Compound  Symmetry  Functional  Strongest infrared line [cm-1]  Strongest infrared line's intensity [km/mol]  Total infrared intensity [km/mol]  Highest polar longitudinal frequency [cm-1]
double perovskite TaFeCa2O6  -  r2SCAN+U and HSE06  211  1929  12666  755
tetragonal WZn3N4  I-42m  r²SCAN  702  3778  8136  824
orthorhombic AlCuTeSe  I2_12_12_1  r²SCAN  307  296  905  358
rhombohedral Sr2NBr  R-3m  r²SCAN  245  1824  2407  439
Sr4Se3S  P4/mmm  r2SCAN+rVV10 and r2SCAN  150  881  1874  259
orthorhombic NdP3O9  C222_1  r²SCAN  1281  1637  10594  1365
orthorhombic Sb5O10P  P2_12_12_1  r²SCAN  957  1128  15869  1068
Mg2Ta2VO8  C2/c  r2SCAN+U and HSE06  479  1567  11295  859
BaAl2Ge2O8  C2/c  r²SCAN  832  1389  7625  1004
triclinic FeP2TeO8  P-1  r2SCAN+U and HSE06  958  1113  10179  1275
monoclinic GeSiON2  P2_1  r²SCAN  871  1257  5096  1120
orthorhombic CaMn2O10P2  Fddd  r2SCAN+U and HSE06  471  6857  25018  1143
orthorhombic RhScZnO4  Imma  r²SCAN  500  851  4718  660
Zn(OH)2  P212121  r²SCAN  3308  1258  4117  3444
YInS2  R3m  r2SCAN+rVV10 and r2SCAN  192  1183  2523  312
monoclinic WHoO4Cl  C2/m  r²SCAN  788  1323  4828  1009